Simulation summary

[PET-OMAD-S (machine-learned potential)] InGa₃N₃As [No. 8]: unit cell volume (16 atoms) = 259.9 Å³
[r²SCAN+rVV10] YMgAgP2 [P3m1]: conventional cell volume = 100.6 Å³, number of formula units Z = 1
[DFT-PBE] Pb₂ZrTiO₆ [No. 99]: volume of the conventional unit cell = 140.6 Å³, number of atoms in the cell = 10
[DFT-r2SCAN] Al₂Se₃ [No. 9]: unit cell volume (Z = 4) = 506.0 Å³
[r²SCAN+rVV10] CuZn₂GaSe₄ [No. 17]: cell volume V = 351.4 Å³, number of formula units Z = 2, volume per atom = 21.96 Å³
[MACE-MPA-0 (machine-learned potential)] KSe₃Cl [No. 160]: unit cell volume (hexagonal axes) = 479.7 Å³, number of atoms in the cell = 15
[DFT-PBEsol] MgGa₂ [No. 15]: cell volume (Z = 4) = 219.6 Å³
[HSEsol] Y2Cu2Te [P-6m2]: conventional cell volume = 113.2 Å³, number of atoms in the cell = 5